Computed values

r²SCAN with HSE06 band edges gives Ca on Li's site in LiH (Fm-3m) (in the growth that favours it most) (remark: further charges may be stable) a defect formation energy of the +1 charge state for EF at the valence band edge of -1.56 eV and a defect formation energy of the 0 charge state for EF at the valence band edge of 2.32 eV.
BEEF-vdW gives AlAg (Pmmn) a N(E) within ~0.4 eV of EF of 0.280 states/eV per atom.
r²SCAN gives tetragonal CaNi4P4Y (P4/mmm) a zz component of the Ca electric-field-gradient tensor in its principal axis system of -0.55 ×10²¹ V/m², an electric field gradient asymmetry η at the calcium nucleus of 0.00, a magnitude of CQ(Ca) of 0.547 MHz, a highest zero-field quadrupole resonance frequency of the Ca nuclei of 0.117 MHz, a zz component of the Y electric-field-gradient tensor in its principal axis system of -1.69 ×10²¹ V/m² and an electric field gradient asymmetry η at the yttrium nucleus of 0.00.
r²SCAN gives Hf4CoZn3 (P4/mmm) an elastic shear modulus of 53.9 GPa, an elastic modulus of 142 GPa, a Poisson's ratio (μ) of 0.32, a crystal density of 11.7 g cm⁻³, a bulk modulus −V(∂P/∂V) of 129 GPa and a universal anisotropy index A^U of 1.4.
PET-MAD-S 1.6 (machine-learned potential) gives Zr5Ag (P4/mmm) a bulk modulus K of 80 GPa.
r²SCAN+rVV10 gives monoclinic AsBiCa4I2 (P2/m) a CBM effective mass of 0.47 m_e.
r²SCAN+rVV10 predicts that triclinic BrI4Rb (P-1) has an energy above the hull (EAH) of 67 meV/atom, a cohesive energy per atom of 1.96 eV atom⁻¹, a crystal density of 4.10 g cm⁻³ and a formation energy E_f calculated with spin–orbit coupling (SOC) of -0.598 eV atom⁻¹.
r²SCAN+rVV10 with HSE06 band edges predicts that cubic TlBr(110) deposited on SiO2(100) [P41212] has a valence band lineup (TlBr measured from SiO2) of 2.79 eV and a conduction band lineup (TlBr measured from SiO2) of -2.91 eV.
r²SCAN+rVV10 gives a-B0.45N0.45H0.1 (3.070 g/cm3) (remark: a learned potential made the glass; the glass is under strong stress) an optical relative permittivity ε_opt of 4.84 and a static relative permittivity of 8.61.
r²SCAN gives ZrCuAgZn (F-43m) a density of electronic states at εF of 0.33 per eV per atom.
r²SCAN gives BiCr4Se8 (R-3m) an average Bader charge of Bi of 1.29 e, an average Bader charge of Cr of 1.24 e and an average Bader charge of Se of -0.78 e.
r²SCAN predicts that orthorhombic AuHfNi (Cmcm) has a magnitude of CQ(Ni) of 11.7 MHz and a highest zero-field quadrupole resonance frequency of the Ni nuclei of 5.93 MHz.
HSE gives KNaSn2Sb2 (P3m1) a calculated band gap of 0.46 eV.
r²SCAN gives orthorhombic BK3O12S3 (Ibca) a rate of change of the band gap with pressure of 94.7 meV/GPa, a calculated volume deformation potential of the band gap aV of -2.73 eV, a calculated aV (lowest direct gap) of -2.73 eV and a bulk modulus −V(∂P/∂V) of 28.8 GPa.
r²SCAN gives a self-trapped hole in NaAu(IO3)4 (P1) an EST of 0.58 eV, an energy level above the valence band maximum of 1.83 eV and a distortion energy E_dist of 1.25 eV.
HSE gives tetragonal Nb2O7Sr3 (I4/mmm) a maximum local magnetic moment of 0.08 Bohr magnetons and a magnetisation μ0M of 0.03 T.
PBEsol + SOC predicts that antiperovskite CLa3Pb has a phonon energy at 50% accumulation of the 77 K electrical resistivity of 7.9 meV.
r²SCAN gives tetragonal Al3Mn4Ti (P4/mmm) a titanium site moment of -1.07 Bohr magnetons.
r²SCAN+U gives Sr2MnHfO6 (C2/m) a maximum spin moment within an atomic sphere of 2.57 Bohr magnetons.
PET-MAD-S 1.6 (machine-learned potential) gives Mg2Ge3S3Se2 (R-3m) a bulk modulus K of 68 GPa.
r²SCAN predicts that monoclinic FeNi2 (C2/m) has an iron site moment of 3.11 Bohr magnetons.
r²SCAN+rVV10 gives Cs2CrAs2 (Ibam) a calculated E_CBM − E_VBM in the gapped spin channel of 1.54 eV.
r²SCAN predicts that monoclinic Cr5NiS8 (P2/m) has a formation energy of -0.93 eV atom⁻¹.
r²SCAN predicts that monoclinic CrLa2S6Sc (P21/c) has a bulk modulus K of 83 GPa.